According to r2SCAN+rVV10, Sc4GeS2 in Cmcm has a volume per atom of 19.2 A^3/atom.